First-principles data

[DFT-LDA] Ag3TiF7 (space group R3m): unit cell volume (hexagonal axes, Z = 3) = 408.1 Å³
[SOGGA] Ba2SrIn2As3P (space group Cm): unit-cell volume (18 atoms) = 507.7 Å³
[DFT (PBEsol)] Pb3P4 (space group P-43m): unit cell volume (Z = 1) = 179.2 Å³, volume per atom = 25.59 Å³
[DFT (PBEsol)] Co5 Mn1 (space group Cmmm): conventional cell volume (Z = 2) = 126.1 Å³
[PW91] LiNiO6Br (space group P312): cell volume V (Z = 1) = 97.19 Å³, volume per atom = 10.80 Å³
[vdW-DF-cx] Ni3TeO6 (space group R3): unit cell volume (hexagonal axes) = 309.0 Å³, number of atoms in the cell = 30
[r2SCAN meta-GGA] VO(PO4) (space group P4/n): cell volume V = 159.5 Å³, number of formula units Z = 2
[BLYP] Al1 Au2 Hf1 (space group Fm-3m): unit-cell volume = 304.6 Å³, number of atoms in the cell = 16